Computed values

Task: estimate the r²SCAN result for monoclinic strontium dioxide (SrO₂) (No. 15) (at 300 K).
Answer: phononic part of the thermal conductivity for heat flow along the crystallographic a axis 5.1 W/m·K, lattice contribution to the b-axis thermal conductivity 5.4 W/m·K and phonon thermal conductivity parallel to c 5.6 W/m·K

Q: What does r²SCAN give for Y2AgAuO4 (P-6m2) (at 600 K)?
A: The phononic part of the thermal conductivity for heat flow along the crystallographic a axis is 5.0 W/m·K, the lattice contribution to the b-axis thermal conductivity is 5.0 W/m·K and the phonon thermal conductivity parallel to c is 6.4 W/m·K.